TlSnBi (P3m1, #156) by DFT-LDA => conventional cell volume (3 atoms) 85.82 Å³
distorted inverse spinel lithium copper vanadate by r2SCAN+rVV10 => conventional cell volume 279.4 Å³, number of formula units Z 4